DFT results

We ran hybrid DFT (HSE06) on a magnesium–magnesium defect pair (Mg_{Sc}–Mg_{Sc}) in cubic scandium oxide (remark: the host may rearrange around Mg_Sc–Mg_Sc(+2); the host may rearrange around Mg_Sc–Mg_Sc(+1)) and found that its (2+/+) thermodynamic transition level above the valence band edge is 0.24 eV and its (2+/+) thermodynamic transition level below the conduction band edge is 5.45 eV.

When fluorine substituting for oxygen (F_{O}) in strontianite (strontium carbonate) (site 4c at 0.1 0.25 0.59) is calculated with hybrid DFT (HSE06) (remark: further charges may be stable), the (+/−) thermodynamic transition level above the valence band edge is 3.46 eV and the (+/−) thermodynamic transition level below the conduction band edge is 2.98 eV.

We ran hybrid DFT (HSE06) on a selenium monovacancy (V_{Se}) in BaLaAuSeS₂ (space group Cmcm) (remark: further charges may be stable) and found that its (2+/0) thermodynamic transition level above the valence band edge is 0.68 eV, its (2+/0) thermodynamic transition level below the conduction band edge is 1.75 eV, its (0/2−) thermodynamic transition level above the valence band edge is 2.31 eV and its (0/2−) thermodynamic transition level below the conduction band edge is 0.12 eV.

When a cesium monovacancy (V_{Cs}) in beta-Cs₂I₄O₁₁ (site 4e at 0.12 0.25 0.06) is calculated with hybrid DFT (HSE06), the (3+/−) thermodynamic transition level above the valence band edge is 1.15 eV and the (3+/−) thermodynamic transition level below the conduction band edge is 3.18 eV.

When antisite germanium on the sulfur sublattice (Ge_{S}) in Ag₂GeS₃ (space group Cmc2₁) (site 4a at 0 0.36 0.83) is calculated with DD-RSH-CAM (remark: further charges may be stable), the (0/−) thermodynamic transition level above the valence band edge is 1.32 eV and the (0/−) thermodynamic transition level below the conduction band edge is 0.74 eV.

When Se on I's site in α-ZrI2 (space group P21/m) (site 2e at 0.95 0.25 0.65) is calculated with r²SCAN+rVV10 with HSE06 band edges, the (0/−) thermodynamic transition level above the valence band edge is 0.58 eV and the (0/−) thermodynamic transition level below the conduction band edge is 0.08 eV.

When interstitial Te in Na2Te2O5 (space group C2/c) is calculated with r²SCAN with HSE06 band edges (remark: further charges may be stable), the (4+/2+) thermodynamic transition level above the valence band edge is 1.06 eV, the (4+/2+) thermodynamic transition level below the conduction band edge is 3.03 eV, the (2+/0) thermodynamic transition level above the valence band edge is 1.81 eV, the (2+/0) thermodynamic transition level below the conduction band edge is 2.28 eV, the (0/2−) thermodynamic transition level above the valence band edge is 2.85 eV and the (0/2−) thermodynamic transition level below the conduction band edge is 1.24 eV.

We ran r²SCAN+rVV10 with HSE06 band edges on oxygen substituting for arsenic (O_{As}) in CdSnAsP (space group I2₁2₁2₁) (remark: further charges may be stable) and found that its (+/−) thermodynamic transition level above the valence band edge is 0.59 eV and its (+/−) thermodynamic transition level below the conduction band edge is 0.15 eV.

We ran hybrid DFT (HSE06) on nitrogen substituting for oxygen (N_{O}) in n = 2 Ruddlesden–Popper Sr₃Ti₂O₇ (site 8g at 0 0.5 0.1) and found that its (3+/2+) thermodynamic transition level above the valence band edge is 1.08 eV and its (3+/2+) thermodynamic transition level below the conduction band edge is 2.38 eV.

We ran r²SCAN with HSE06 band edges on F on O's site in YBO2Se (space group Cmc21) (site 4a at 0 0.12 0.52) and found that its (+/0) thermodynamic transition level above the valence band edge is 2.58 eV, its (+/0) thermodynamic transition level below the conduction band edge is 0.70 eV, its (0/−) thermodynamic transition level above the valence band edge is 2.90 eV and its (0/−) thermodynamic transition level below the conduction band edge is 0.38 eV.

When fluorine substituting for sulfur (F_{S}) in zirconium oxysulfide (space group P2₁3) is calculated with hybrid DFT (HSE06), the (+/0) thermodynamic transition level above the valence band edge is 3.49 eV and the (+/0) thermodynamic transition level below the conduction band edge is 0.05 eV.

We ran hybrid DFT (HSE06) on a calcium monovacancy (V_{Ca}) in petedunnite (CaZnSi₂O₆) (space group C2/c) and found that its (−/2−) thermodynamic transition level above the valence band edge is 1.16 eV and its (−/2−) thermodynamic transition level below the conduction band edge is 5.02 eV.